Task: estimate the PET-MAD, harmonic, at constant volume, on a structure that the potential relaxed and DFT didn't result for Ir3Si4W (space group P21/m).
Answer: constant-volume heat capacity CV at 298 K (MLIP, harmonic approximation) 176.8 J/(mol K)

Q: What does PET-MAD, harmonic, at constant volume, on a structure that the potential relaxed and DFT didn't give for BiInNb3 (space group P4/nmm)?
A: The constant-volume heat capacity CV at 298 K (MLIP, harmonic approximation) is 120.0 J/(mol K).

Q: What does a learned potential, harmonic, at constant volume, on a structure that the potential relaxed and DFT didn't give for AlSe2Tl (space group I4/mcm)?
A: The constant-volume heat capacity CV at 298 K (MLIP, harmonic approximation) is 93.2 J/(mol K).

Q: What does PET-MAD, harmonic, at constant volume, on a structure that the potential relaxed and DFT didn't give for Bi2Cu2Se5 (space group R-3m)?
A: The constant-volume heat capacity CV at 298 K (MLIP, harmonic approximation) is 217.8 J/(mol K).

Task: estimate the PET-OMat, harmonic, at constant volume, on a structure that the potential relaxed and DFT didn't result for Gd2MgO4 (space group P-3m1).
Answer: constant-volume heat capacity CV at 298 K (MLIP, harmonic approximation) 143.5 J/(mol K)